Computed values

Q: What does r2SCAN+U give for BaLaBiCuO5 in P4mm?
A: The volume is 16.2 Å3/atom.